With r2SCAN+rVV10, we obtain for Zn₅Te₄S (space group Imm2, orthorhombic) a density-of-states mass of conduction electrons of 0.15 m0, an effective density of states at the conduction band edge at 300 K of 1.4e+18 cm^-3, an energy difference between the first and second conduction bands of 1.05 eV, a mh* of 0.37 m0, a density of states effective mass of holes of 0.91 m0 and a 300 K effective density of valence-band states NV of 2.2e+19 cm^-3.
With r2SCAN meta-GGA, we obtain for Ba₂LuCu₃O₆ (space group P4/mmm, tetragonal) a density-of-states mass of conduction electrons of 2.4 m0, an effective density of states at the conduction band edge at 300 K of 9.3e+19 cm^-3, a spacing of the two lowest conduction bands in the spin channel of the CBM of 0.00 eV, a mh* of 3.1 m0, a density of states effective mass of holes of 9.1 m0 and a 300 K effective density of valence-band states NV of 6.9e+20 cm^-3.